{"formula": "Mg3HgO4", "sg": "P3m1", "xc": "PBEsol+D3(BJ)", "unit cell volume [Å³]": 103.0, "number of atoms in the cell": 8}
{"formula": "rhombohedral La2O6VZn", "sg": "R-3, no. 148", "xc": "r2SCAN+D3(BJ)", "unit cell volume (hexagonal axes) [Å³]": 357.3, "number of atoms in the cell": 30, "volume per atom [Å³]": 11.91}
{"formula": "SrLaCuTe3", "sg": "P21/m", "xc": "PET-OMat-S (machine-learned potential)", "unit cell volume (12 atoms) [Å³]": 402.7}
{"formula": "orthorhombic Ba3HfO9Ti2", "sg": "Cmmm, no. 65", "xc": "MACE-MPA-0+D3(BJ) (machine-learned potential)", "unit cell volume [Å³]": 403.5, "number of atoms in the cell": 30}